Computed values

- Cs₃GeF₇ (space group P4/mbm): DFT-r2SCAN mean Bader effective charge QB of Cs 0.93 e, mean Bader effective charge QB of Ge 2.79 e, mean Bader effective charge QB of F -0.80 e
- Ag2ZnGa (space group Imm2): DFT-r2SCAN mean Bader effective charge QB of Ag -0.19 e, mean Bader effective charge QB of Zn 0.23 e, mean Bader effective charge QB of Ga 0.15 e